First-principles data

KAm2F8 [C2/m]; r²SCAN; Am 6d contribution to N(E_F) in states per eV per Am atom: 0.010; Am 5f contribution to N(E_F) in states per eV per Am atom: 3.87; F 2p contribution to N(E_F) in states per eV per F atom: 0.094
ZnO [P3m1], holes; r²SCAN + spin-orbit coupling (remark: The undoped crystal's own electrons and holes change the coefficient by 10 μV/K or more up to 10¹⁸ per cm³ at 900 K, and the second set's often at heavier doping and lower temperature too. Those values hang on the gap, and on giving electrons and holes the same relaxation time. r2SCAN usually makes a gap too narrow. HSE06 gives these bands a gap of 2.44 eV); maximum S²σ/τ at 300 K: 13 ×10¹⁰ W/(m K² s); maximum S²σ/τ at 600 K: 34 ×10¹⁰ W/(m K² s); maximum S²σ/τ at 900 K: 54 ×10¹⁰ W/(m K² s)